compound; symmetry; method; result
Tl2Co3F8; C2/m; r2SCAN+U+rVV10; "theoretical layer band gap 3.95 eV; theoretical layer least direct gap within one spin 3.95 eV; theoretical layer band gap with spin-orbit coupling 3.94 eV"
KGeH; P21/m; DFT-HSE06; theoretical layer band gap 0.92 eV
S1 Sb2 Se2; No. 166; DFT-HSE06; theoretical layer band gap 1.03 eV
O1 Sn1; No. 129; DFT-HSE06; theoretical layer band gap 3.99 eV
Se6 Te1 Ti2; No. 12; DFT-HSE06; theoretical layer band gap 0.71 eV
Sb2OS2; C2/m; DFT-HSE06; theoretical layer band gap 2.74 eV
IrSeBr; P3m1; r2SCAN+rVV10; "theoretical layer band gap 2.00 eV; theoretical layer least direct gap 2.22 eV; theoretical layer band gap with spin-orbit coupling 1.65 eV"
Br1 Cu1; No. 129; r2SCAN+rVV10; theoretical layer band gap 2.02 eV
Cu2 Mo1 Se4; No. 121; DFT-HSE06; theoretical layer band gap 1.65 eV
Ac2 I2 Sn1; No. 166; DFT-HSE06; theoretical layer band gap 0.76 eV
ZrBr2; R3m; r2SCAN+rVV10; "theoretical layer band gap 1.03 eV; theoretical layer least direct gap 1.67 eV"
Co1 Ir1 Si2 Sr2; No. 115; r2SCAN+rVV10; theoretical layer band gap 0.00 eV
Bi2Se3; C2/m; DFT-HSE06; theoretical layer band gap 1.74 eV
C2H3CuN4S; P21/c; r2SCAN+rVV10; "theoretical layer band gap 2.64 eV; theoretical layer least direct gap 2.64 eV"
Bi1 Cu3 I1 O8 Se2; No. 59; DFT-HSE06; theoretical layer band gap 2.37 eV
Cl1 Co1 Te1; No. 12; DFT-HSE06; theoretical layer band gap 2.09 eV
Pd1 Se2; No. 14; DFT-HSE06; theoretical layer band gap 2.27 eV